- PbSiC2 (P-4m2, No. 115): LDA cell volume 53.61 Å³, number of formula units Z 1
- chalcostibite copper antimony disulphide: r2SCAN-L cell volume (Z = 4) 339.7 Å³, volume per atom 21.23 Å³
- CaYCo2Si (Imm2): vdW-DF-cx cell volume 174.2 Å³, number of formula units Z 2
- Na2RhO2F (P-3m1, No. 164): PET-OMat-S (machine-learned potential) cell volume 69.48 Å³, number of formula units Z 1
- manganous fluoride (P63mc, No. 186): r2SCAN+U cell volume 75.06 Å³, number of atoms in the cell 6, volume per atom 12.51 Å³
- MgRh2Si (Fm-3m, No. 225): r²SCAN cell volume (Z = 4) 210.8 Å³
- CuBi2CrO6 (C2/m, No. 12): r²SCAN cell volume (20 atoms) 243.7 Å³, volume per atom 12.19 Å³
- HfZrV2Si2 (I4mm): HSE cell volume 191.8 Å³, number of formula units Z 2, volume per atom 15.98 Å³
- ZrPdNiGe (F-43m, No. 216): r²SCAN cell volume 245.1 Å³, number of formula units Z 4, volume per atom 15.32 Å³
- Sn4SiGe3 (P3m1): PET-MAD-S 1.6 (machine-learned potential) cell volume 229.0 Å³, number of formula units Z 1
- HfCrSi2C4 (P3m1, No. 156): MS-PBEl cell volume 95.87 Å³, number of atoms in the cell 8
- TaSiCSn (R3m, No. 160): r²SCAN cell volume (hexagonal axes, 12 atoms) 207.8 Å³
- Li4Zr3O8 (P2/c, No. 13): r²SCAN cell volume 324.6 Å³, number of formula units Z 2
- MoRu (P-6m2, No. 187): GGA-PBE cell volume (2 atoms) 29.55 Å³, volume per atom 14.78 Å³
- WHf2SnS8 (C2/m, No. 12): GGA-PBEsol cell volume (Z = 2) 527.2 Å³
- YCoGa2 (Cmcm): GGA-PBEsol cell volume 267.0 Å³, number of formula units Z 4